Simulation summary

According to r²SCAN with HSE06 band edges, a vacant tungsten site in WZn₃N₄ in Pmn2₁ (atomic chemical potentials pinned by the products of host decomposition) (remark: further charges may be stable) has a ΔEf(q = +4) with the Fermi energy at the VBM of 2.78 eV, a ΔEf(q = +3) with the Fermi energy at the VBM of 3.55 eV, a ΔEf(q = +2) with the Fermi energy at the VBM of 3.61 eV, a ΔEf(q = +1) with the Fermi energy at the VBM of 5.67 eV, a ΔEf(q = 0) with the Fermi energy at the VBM of 7.06 eV and a ΔEf(q = -1) with the Fermi energy at the VBM of 9.71 eV. At the r²SCAN with HSE06 band edges level, an interstitial hydrogen atom in tribarium silicate in I4/mcm (at the allowed chemical potentials that minimize its formation energy) shows a ΔEf(q = +1) with the Fermi energy at the VBM of -1.40 eV and a ΔEf(q = -1) with the Fermi energy at the VBM of 5.54 eV. According to r²SCAN+rVV10 with HSE06 band edges, the selenium self-interstitial in ordered Mg₀.₅Zn₀.₅Se in P3m1 (at the allowed chemical potentials that minimize its formation energy) has a ΔEf(q = +2) with the Fermi energy at the VBM of 0.67 eV, a ΔEf(q = +1) with the Fermi energy at the VBM of 0.91 eV, a ΔEf(q = 0) with the Fermi energy at the VBM of 1.46 eV and a ΔEf(q = -2) with the Fermi energy at the VBM of 6.66 eV. At the r²SCAN with HSE06 band edges level, interstitial H in Bi4Ta2O11 in P-1 (in the growth that favours it most) shows a ΔEf(q = +1) with the Fermi energy at the VBM of -1.83 eV, a ΔEf(q = 0) with the Fermi energy at the VBM of 1.70 eV and a ΔEf(q = -1) with the Fermi energy at the VBM of 4.52 eV. According to r²SCAN+rVV10 with HSE06 band edges, a lanthanum dopant on a barium site in rock-salt barium monoselenide (at the allowed chemical potentials that minimize its formation energy) has a ΔEf(q = +1) with the Fermi energy at the VBM of -2.40 eV and a ΔEf(q = 0) with the Fermi energy at the VBM of 0.37 eV. At the r²SCAN with HSE06 band edges level, a fluorine dopant on a sulfur site in SnBeAg₂S₄ in I4̄ (at the allowed chemical potentials that minimize its formation energy) shows a ΔEf(q = +1) with the Fermi energy at the VBM of 0.83 eV, a ΔEf(q = 0) with the Fermi energy at the VBM of 1.82 eV and a ΔEf(q = -1) with the Fermi energy at the VBM of 2.86 eV. According to r²SCAN with HSE06 band edges, a fluorine dopant on an oxygen site in CrMnK₃O₈ in R3m (Wyckoff position 3a at (0, 0, 0.87), chemical potentials set by the host's decomposition phases) (remark: further charges may be stable) has a ΔEf(q = +1) with the Fermi energy at the VBM of -0.90 eV and a ΔEf(q = 0) with the Fermi energy at the VBM of 0.10 eV. According to r²SCAN with HSE06 band edges, F on O's site in geikielite (MgTiO3) in R-3 (in the growth that favours it most) (remark: further charges may be stable) has a ΔEf(q = +1) with the Fermi energy at the VBM of -3.70 eV and a ΔEf(q = 0) with the Fermi energy at the VBM of 0.33 eV. According to r²SCAN with HSE06 band edges, barium on the magnesium site in Mg₃Ba₂F₁₀ in C2/m (most favourable growth environment for this defect, position 4i, (x, y, z) = (0.43, 0, 0.55)) has a ΔEf(q = -1) with the Fermi energy at the VBM of 12.12 eV and a ΔEf(q = -2) with the Fermi energy at the VBM of 21.85 eV. At the r²SCAN with HSE06 band edges level, a magnesium dopant on a lithium site in LiSi₂N₃ in Cmc2₁ (at the allowed chemical potentials that minimize its formation energy) shows a ΔEf(q = +1) with the Fermi energy at the VBM of -2.94 eV and a ΔEf(q = -1) with the Fermi energy at the VBM of 8.01 eV. At the r²SCAN+rVV10 with HSE06 band edges level, a vacant tin site in SnBa₅Te₆ in C2/m (at the allowed chemical potentials that minimize its formation energy) shows a ΔEf(q = +4) with the Fermi energy at the VBM of 1.03 eV, a ΔEf(q = +3) with the Fermi energy at the VBM of 1.14 eV, a ΔEf(q = +2) with the Fermi energy at the VBM of 1.29 eV and a ΔEf(q = -2) with the Fermi energy at the VBM of 3.09 eV. At the r²SCAN+rVV10 with HSE06 band edges level, an iron dopant on a zinc site in Zn₃TeSe₂ in Cc (Wyckoff site 4a, (x, y, z) = (0.03, 0.41, 0.02), atomic chemical potentials minimizing the defect formation energy) shows a ΔEf(q = +1) with the Fermi energy at the VBM of -0.14 eV, a ΔEf(q = 0) with the Fermi energy at the VBM of 0.42 eV and a ΔEf(q = -1) with the Fermi energy at the VBM of 2.39 eV. At the r²SCAN with HSE06 band edges level, the aluminum self-interstitial in ordered Ga₀.₂₅Al₀.₇₅P in P4̄3m (at the allowed chemical potentials that minimize its formation energy) (remark: further charges may be stable) shows a ΔEf(q = +3) with the Fermi energy at the VBM of -0.14 eV and a ΔEf(q = +2) with the Fermi energy at the VBM of 0.93 eV. According to r²SCAN with HSE06 band edges, a vacant strontium site in Sr₅Ge₂N₆ in C2/c (8f site at (0.16, 0.41, 0.72), in equilibrium with the host's decomposition products) (remark: further charges may be stable) has a ΔEf(q = -1) with the Fermi energy at the VBM of 5.04 eV and a ΔEf(q = -2) with the Fermi energy at the VBM of 5.83 eV. At the r²SCAN with HSE06 band edges level, N on O's site in Sc(TeO3)F in Pnna (site 8e at 0.05 0.16 0.35, in the growth that favours it most) shows a ΔEf(q = +1) with the Fermi energy at the VBM of 2.84 eV, a ΔEf(q = 0) with the Fermi energy at the VBM of 3.80 eV and a ΔEf(q = -1) with the Fermi energy at the VBM of 5.49 eV. According to r²SCAN+rVV10 with HSE06 band edges, Te vacancy in Cu2ZrTe3 in C2/m (site 4i at 0.42 0 0.64, in the growth that favours it most) (remark: further charges may be stable) has a ΔEf(q = +2) with the Fermi energy at the VBM of 2.58 eV and a ΔEf(q = +1) with the Fermi energy at the VBM of 2.73 eV.